DFT results

## BAl₃P₃As in P3m1
PBEsol+D3 results
cell volume V: 150.7 Å³
number of formula units Z: 1